Computed values

CeNdN2 (R-3m) was studied in r²SCAN, where its perceptual lightness L* equals 58, its redness (a*) equals 12, its color parameter b* equals 3 and its C* value in CIELAB color space equals 13.
Within r²SCAN+rVV10, KLiSeCl6 (P312) is found to have a magnitude of CQ(Li) of 0.012 MHz, a highest Li NQR frequency of 0.006 MHz, an electric field gradient (EFG) Vzz at selenium nuclei of -0.031 ×10²¹ V/m², a Se-site field-gradient asymmetry parameter of 0.00, an electric field gradient (EFG) Vzz at chlorine nuclei of 21.7 ×10²¹ V/m² and a Cl-site field-gradient asymmetry parameter of 0.13.